First-principles data

r²SCAN+rVV10 gives Rb₂LiCuCl₆ (space group #164) a conventional cell volume of 241.6 Å³ and a number of atoms in the cell of 10.

revPBE gives argyrodite Ag₈GeS₆ (remark: it relaxed far from the starting structure) a conventional cell volume of 1315 Å³, a number of atoms in the cell of 60 and a volume per atom of 21.91 Å³.